First-principles data

r2SCAN gives a random alloy of Sr<sub>2</sub>Cu<sub>0.75</sub>Pd<sub>0.25</sub>O<sub>3</sub> in Immm a mixing energy of -3.8 meV/atom, an interaction parameter of -0.121 eV per shared site, a net spin moment of 0.00 μB/atom, a density of 5.63 g/cm³ and a volume above Vegard's law of 0.0 %.